Compound & Symmetry & Method & E above hull [meV/atom] & E$_{coh}$ per atom [eV/atom] & Density of states at the Fermi level [per eV per atom] & Unrenormalised electronic heat capacity coefficient [mJ/(mol K²)] & Mass per unit volume [g/cm3] \\
\hline
Y-Rh-Zn-Al compound YRh$_{4}$ZnAl$_{2}$ & P4/mmm & r2SCAN & 78 & 5.20 & 0.19 & 3.52 & 8.68 \\